Calculated properties

crystal, symmetry, functional, result
Mn(SO4)2, C2/m, r2SCAN+U+rVV10, unit cell volume 271.3 Å³; number of formula units Z 2; volume per atom 12.33 Å³
Y12Ta2WTcO28, P2, r²SCAN, unit cell volume (44 atoms) 581.2 Å³; volume per atom 13.21 Å³
β-Zn2P2O7, C2/m, r²SCAN, unit cell volume (Z = 2) 236.5 Å³; volume per atom 10.75 Å³
Mg3CuO4, Pm-3m, PET-OMat-S (machine-learned potential), unit cell volume (8 atoms) 76.51 Å³; volume per atom 9.564 Å³
BaBC7, Amm2, GGA-PBEsol, unit cell volume (18 atoms) 234.4 Å³
Zr2PS2, R-3m, r2SCAN+rVV10, "unit cell volume (hexagonal axes, Z = 3) 314.5 Å³"
tetragonal W5Si3, -, r²SCAN, unit cell volume (Z = 4) 457.0 Å³; volume per atom 14.28 Å³
Ca2SeTe, R-3m, MACE-MPA-0+D3(BJ) (machine-learned potential), unit cell volume (hexagonal axes) 338.2 Å³; number of formula units Z 3
CaMgNiGa2, P4/mmm, PET-MAD-S 1.6 (machine-learned potential), unit cell volume (Z = 1) 99.14 Å³
BaBiCuTe3, Pnma, HSE, unit cell volume 783.6 Å³; number of formula units Z 4
LuTlSe2, R-3m, PET-OMat-S (machine-learned potential), unit cell volume (hexagonal axes) 341.5 Å³; number of formula units Z 3
Ni2Pb3O8, C2, PBE+U, unit cell volume (Z = 2) 341.6 Å³
TmAc3P2N6, P-3m1, r²SCAN, unit cell volume (12 atoms) 195.6 Å³
KNbO3, P4mm, MACE-MPA-0 (machine-learned potential), unit cell volume 68.70 Å³; number of atoms in the cell 5
CuGa3Bi2Te2, P-4m2, GGA-PBEsol, unit cell volume 233.9 Å³; number of formula units Z 1; volume per atom 29.24 Å³
Sr2Au2Sn, C2/m, r²SCAN, unit cell volume 274.1 Å³; number of atoms in the cell 10
rock-salt TiN, Fm-3m, LDA, unit cell volume (Z = 4) 72.90 Å³
Sc3PtNi2, P4/mmm, MACE-MPA-0 (machine-learned potential), unit cell volume (6 atoms) 99.80 Å³
Zr8C5O4, Immm, r²SCAN, unit cell volume 447.8 Å³; number of atoms in the cell 34
Zn6HfO8, Fm-3m, r2SCAN+D3(BJ), unit cell volume 633.7 Å³; number of formula units Z 4; volume per atom 10.56 Å³
NaInO2, I-42d, r²SCAN, unit cell volume (16 atoms) 247.0 Å³
HfGe5N8, I-4, PET-OMat-S (machine-learned potential), unit cell volume (Z = 2) 346.0 Å³; volume per atom 12.36 Å³
Ba2Sb, Fm-3m, r²SCAN, unit cell volume 561.7 Å³; number of formula units Z 4
CrVO3, P1, r2SCAN+U, unit cell volume (Z = 4) 198.8 Å³